Computed values

According to DFT (r2SCAN), La4Ge2As in I-42d has a 5d orbital population per La atom (occupied states) of 2.0, a 4f orbital population per La atom (occupied states) of 0.2, an occupied La 4f band center relative to the Fermi level of -1.58 eV, a 4s orbital population per Ge atom (occupied states) of 1.4, an occupied Ge 4s band center relative to the Fermi level of -7.85 eV and a 4p orbital population per Ge atom (occupied states) of 3.0.

According to DFT (r2SCAN), tetragonal Ga2AuPtLa in #129 has an ωp (E ∥ a) of 5.2 eV and a plasma frequency ωp along c of 2.7 eV.